Simulation summary

DFT (r2SCAN) gives the (10-10) surface of Ge3N4 (P31c) (ending in 2 Ge over N, from the bulk band edges) a conduction band minimum below the vacuum level of 3.8 eV.
DFT (r2SCAN) gives LiTaO3 (P-1) a second-order elastic constant C11 of 212 GPa, a second-order elastic constant C12 of 5.5 GPa, a second-order elastic constant C13 of 89.3 GPa, a second-order elastic constant C22 of 122 GPa, a second-order elastic constant C23 of 28.3 GPa and a second-order elastic constant C33 of 225 GPa.